Simulation summary

r²SCAN run on KClF₄ (potassium tetrafluorochlorate(III)) (I4/mcm, no. 140) finished: bulk/shear modulus ratio = 2.91, v_l = 3.79 km/s, transverse speed of sound = 1.84 km/s, mean sound velocity v_m = 2.06 km/s, Debye temperature θ_D = 241 K, glass limit of κ_lat = 0.64 W m-1 K-1